According to r2SCAN+D3(BJ), BiSeI (space group P21/m) has a unit cell volume (6 atoms) of 216.2 Å³.